formula	space group	functional	remark	result
cubic CaRhCu4	F-43m, #216	DFT (r2SCAN)	-	unit cell volume (Z = 4) 337.9 Å³
tetragonal FePt4AgGa2	P4/mmm, #123	MACE-MPA-0 (machine-learned potential)	not the ground state	unit-cell volume (Z = 1) 121.6 Å³
tetragonal Th2N2S	I4/mmm, #139	DFT-PBEsol	-	unit cell volume (Z = 2) 189.9 Å³
orthorhombic BaSnSb2	Pnma, #62	r²SCAN+rVV10	-	unit cell volume 556.3 Å³; number of atoms in the cell 16; volume per atom 34.77 Å³
cubic Ag2ZrIn	Fm-3m, #225	DFT (r2SCAN)	-	unit cell volume (16 atoms) 308.6 Å³; volume per atom 19.29 Å³
monoclinic Bi5Fe2O12	C2/m, #12	r²SCAN+U	-	unit-cell volume (Z = 2) 517.2 Å³
CsPbBr3	I4/mcm	SCAN+rVV10	-	volume of the unit cell 789.9 Å³; number of formula units Z 4
Sr4Sb2O9	P21/c	DFT (r2SCAN)	-	unit cell volume 861.0 Å³; number of formula units Z 4; volume per atom 14.35 Å³